Calculations on hexagonal Ag₃Cu₂Y₃ [P6̄2m] with r²SCAN yield a states at the Fermi level per eV per atom of its element (Y 4d) of 1.02, a states at the Fermi level per eV per atom of its element (Cu 3d) of 0.058 and a states at the Fermi level per eV per atom of its element (Ag 4d) of 0.040.